Computed values

Within r²SCAN, SrPdAuGe2 (I-4m2) is found to have a hull distance of 11 meV atom⁻¹, a cohesive energy per atom of 4.03 eV per atom, a DOS at the Fermi level of 0.44 per eV per atom, a bare linear specific-heat coefficient γb of 5.20 mJ/(mol K²), a ρ_calc of 8.65 g/cm³ and a spin-orbit-corrected formation energy per atom of -0.621 eV per atom. CuNi₂S₄ (Fd-3m, No. 227) was studied in r²SCAN, where its hull distance equals 0.0 meV atom⁻¹, its cohesive energy per atom equals 4.01 eV per atom, its DOS at the Fermi level equals 0.41 per eV per atom, its bare linear specific-heat coefficient γb equals 6.72 mJ/(mol K²) and its ρ_calc equals 4.72 g/cm³. In the lab, it shows a density of 4.76 g/cm³ (fletcherite). La₂Au₄Sn₃Ge (P-4m2, No. 115) was studied in r²SCAN, where its hull distance equals 20 meV atom⁻¹, its cohesive energy per atom equals 4.16 eV per atom, its DOS at the Fermi level equals 0.37 per eV per atom, its bare linear specific-heat coefficient γb equals 8.7 mJ/(mol K²), its ρ_calc equals 10.46 g/cm³ and its spin-orbit-corrected formation energy per atom equals -0.657 eV per atom. Sr₂Pd₄InSi₃ (P-4m2, No. 115) was studied in r²SCAN, where its hull distance equals 47 meV atom⁻¹, its cohesive energy per atom equals 4.35 eV per atom, its DOS at the Fermi level equals 0.51 per eV per atom, its bare linear specific-heat coefficient γb equals 11.9 mJ/(mol K²) and its ρ_calc equals 6.79 g/cm³. Hf₂AsP (R3m, No. 160) was studied in r²SCAN, where its hull distance equals 55 meV atom⁻¹, its cohesive energy per atom equals 6.04 eV per atom, its DOS at the Fermi level equals 0.11 per eV per atom, its bare linear specific-heat coefficient γb equals 1.08 mJ/(mol K²), its ρ_calc equals 10.25 g/cm³ and its spin-orbit-corrected formation energy per atom equals -1.297 eV per atom. Within r²SCAN, Ni12AlSi3 (P4/mmm) is found to have a hull distance of 0.0 meV atom⁻¹, a cohesive energy per atom of 5.02 eV per atom, a DOS at the Fermi level of 0.57 per eV per atom, a bare linear specific-heat coefficient γb of 21.4 mJ/(mol K²) and a ρ_calc of 8.03 g/cm³. Mo₂IrPd (Pmm2, No. 25) was studied in r²SCAN, where its hull distance equals 41 meV atom⁻¹, its cohesive energy per atom equals 5.78 eV per atom, its DOS at the Fermi level equals 0.63 per eV per atom, its bare linear specific-heat coefficient γb equals 5.96 mJ/(mol K²), its ρ_calc equals 13.74 g/cm³ and its spin-orbit-corrected formation energy per atom equals -0.159 eV per atom. Within r²SCAN, CaMn₄Al₈ (I4/mmm, No. 139) is found to have a hull distance of 16 meV atom⁻¹, a cohesive energy per atom of 3.66 eV per atom, a DOS at the Fermi level of 0.44 per eV per atom, a bare linear specific-heat coefficient γb of 13.5 mJ/(mol K²) and a ρ_calc of 3.81 g/cm³. Zr₆C₃O₂ (C2/m, No. 12) was studied in r²SCAN, where its hull distance equals 0.0 meV atom⁻¹, its cohesive energy per atom equals 7.38 eV per atom, its DOS at the Fermi level equals 0.27 per eV per atom, its bare linear specific-heat coefficient γb equals 6.9 mJ/(mol K²) and its ρ_calc equals 6.74 g/cm³. Within r²SCAN+U, La₄CuMn₃O₁₂ (P-1, No. 2) is found to have a hull distance of 0.0 meV atom⁻¹, a DOS at the Fermi level of 0.07 per eV per atom, a bare linear specific-heat coefficient γb of 3.4 mJ/(mol K²) and a ρ_calc of 6.76 g/cm³. Sc₂N (I4₁/amd, No. 141) was studied in r²SCAN, where its hull distance equals 68 meV atom⁻¹, its cohesive energy per atom equals 5.68 eV per atom, its DOS at the Fermi level equals 0.48 per eV per atom, its bare linear specific-heat coefficient γb equals 3.36 mJ/(mol K²) and its ρ_calc equals 3.60 g/cm³. Within r²SCAN, HfMn₂Al₅ (I4/mmm, No. 139) is found to have a hull distance of 0.0 meV atom⁻¹, a cohesive energy per atom of 4.24 eV per atom, a DOS at the Fermi level of 0.33 per eV per atom, a bare linear specific-heat coefficient γb of 6.24 mJ/(mol K²), a ρ_calc of 5.79 g/cm³ and a spin-orbit-corrected formation energy per atom of -0.388 eV per atom. Within r²SCAN, Mg3Rh5P2 (P4/mbm) is found to have a hull distance of 0.0 meV atom⁻¹, a cohesive energy per atom of 4.65 eV per atom, a DOS at the Fermi level of 0.28 per eV per atom, a bare linear specific-heat coefficient γb of 6.6 mJ/(mol K²) and a ρ_calc of 7.31 g/cm³. K₃HoOs₂O₉ (P-3m1, No. 164) was studied in r²SCAN, where its hull distance equals 0.0 meV atom⁻¹, its DOS at the Fermi level equals 0.27 per eV per atom, its bare linear specific-heat coefficient γb equals 9.4 mJ/(mol K²), its ρ_calc equals 6.89 g/cm³, its non-4f contribution to the total magnetic moment equals 0.00 μB per formula unit and its spin-orbit-corrected formation energy per atom equals -1.925 eV per atom. Within r²SCAN, Pd₃Au₂Ga₂ (C2/m, No. 12) is found to have a hull distance of 75 meV atom⁻¹, a cohesive energy per atom of 3.94 eV per atom, a DOS at the Fermi level of 0.34 per eV per atom, a bare linear specific-heat coefficient γb of 5.60 mJ/(mol K²), a ρ_calc of 12.56 g/cm³ and a spin-orbit-corrected formation energy per atom of -0.391 eV per atom. Sr₃Pt₈Ga (R3m, No. 160) was studied in r²SCAN, where its hull distance equals 70 meV atom⁻¹, its cohesive energy per atom equals 5.27 eV per atom, its DOS at the Fermi level equals 0.36 per eV per atom, its bare linear specific-heat coefficient γb equals 10.1 mJ/(mol K²), its ρ_calc equals 13.48 g/cm³ and its spin-orbit-corrected formation energy per atom equals -0.756 eV per atom. Within r²SCAN, ScMgPdAl (F-43m) is found to have a hull distance of 97 meV atom⁻¹, a cohesive energy per atom of 3.95 eV per atom, a DOS at the Fermi level of 0.23 per eV per atom, a bare linear specific-heat coefficient γb of 2.12 mJ/(mol K²) and a ρ_calc of 4.95 g/cm³. Within r²SCAN, Cu₃Zn₄Ga (Pmma, No. 51) is found to have a hull distance of 64 meV atom⁻¹, a cohesive energy per atom of 2.61 eV per atom, a DOS at the Fermi level of 0.22 per eV per atom, a bare linear specific-heat coefficient γb of 4.08 mJ/(mol K²) and a ρ_calc of 8.32 g/cm³. Within r²SCAN, MnGa₃ (P4₂/mnm, No. 136) is found to have a hull distance of 66 meV atom⁻¹, a cohesive energy per atom of 3.03 eV per atom, a DOS at the Fermi level of 0.14 per eV per atom, a bare linear specific-heat coefficient γb of 1.28 mJ/(mol K²) and a ρ_calc of 6.61 g/cm³. Sr2In12Ga (P4/nbm) was studied in r²SCAN, where its hull distance equals 10 meV atom⁻¹, its cohesive energy per atom equals 2.62 eV per atom, its DOS at the Fermi level equals 0.24 per eV per atom, its bare linear specific-heat coefficient γb equals 8.5 mJ/(mol K²) and its ρ_calc equals 6.41 g/cm³. Within r²SCAN, Ca₂MgIr₂In₃ (Cm, No. 8) is found to have a hull distance of 17 meV atom⁻¹, a cohesive energy per atom of 3.93 eV per atom, a DOS at the Fermi level of 0.46 per eV per atom, a bare linear specific-heat coefficient γb of 8.72 mJ/(mol K²), a ρ_calc of 7.76 g/cm³ and a spin-orbit-corrected formation energy per atom of -0.507 eV per atom. Fe2NiIr (Cmmm) was studied in r²SCAN, where its hull distance equals 68 meV atom⁻¹, its cohesive energy per atom equals 5.37 eV per atom, its DOS at the Fermi level equals 0.63 per eV per atom, its bare linear specific-heat coefficient γb equals 5.92 mJ/(mol K²), its ρ_calc equals 12.1 g/cm³ and its spin-orbit-corrected formation energy per atom equals -0.096 eV per atom. Within r²SCAN, Co₄Ni₃Pd (C2/m, No. 12) is found to have a hull distance of 68 meV atom⁻¹, a cohesive energy per atom of 4.58 eV per atom, a DOS at the Fermi level of 0.94 per eV per atom, a bare linear specific-heat coefficient γb of 17.60 mJ/(mol K²) and a ρ_calc of 9.54 g/cm³. MgAg₆In₅ (C2/m, No. 12) was studied in r²SCAN, where its hull distance equals 80 meV atom⁻¹, its cohesive energy per atom equals 2.59 eV per atom, its DOS at the Fermi level equals 0.35 per eV per atom, its bare linear specific-heat coefficient γb equals 9.8 mJ/(mol K²) and its ρ_calc equals 8.54 g/cm³.